Calculated properties

PBEsol+DMFT gives the (001) Ni4Rh5 surface (I4/mmm) (3.6 Å thick) a Sommerfeld coefficient of 113.94 mJ/(mol K²). PBEsol+DMFT gives Ni3CoY2Si4 (P-4m2) a Sommerfeld coefficient of 21.24 mJ/(mol K²). PBEsol+DMFT gives CuCo3CaB (P6/mmm) a Sommerfeld coefficient of 43.260 mJ/(mol K²). PBEsol+DMFT gives GaAl4Ni (P4/mmm) (keeping the NiAl4Si lattice) a Sommerfeld coefficient of 3.708 mJ/(mol K²). PBEsol+DMFT gives Co3Ge (Pm-3m) a Sommerfeld coefficient of 47.84 mJ/(mol K²). PBEsol+DMFT gives ZnRh3 (Imm2) a Sommerfeld coefficient of 6.920 mJ/(mol K²). PBEsol+DMFT predicts that InCuAu2Co (P3m1) has a Sommerfeld coefficient of 19.080 mJ/(mol K²). PBEsol+DMFT predicts that BiCoY6Sb (P-6) (+2% (10-10) biaxial strain) has a Sommerfeld coefficient of 37.872 mJ/(mol K²). PBEsol+DMFT predicts that WRu3O8 (Immm) has a Sommerfeld coefficient of 22.99 mJ/(mol K²). PBEsol+DMFT predicts that CuNiSr2As2 (P-6m2) (keeping the Sr2NiCuP2 lattice) has a Sommerfeld coefficient of 4.404 mJ/(mol K²). PBEsol+DMFT predicts that Ti3MoSi2 (Fmm2) has a Sommerfeld coefficient of 12.822 mJ/(mol K²). PBEsol+DMFT gives the (11-20) Cu2NiCo surface (R3m) (3.7 Å thick) a Sommerfeld coefficient of 112.68 mJ/(mol K²).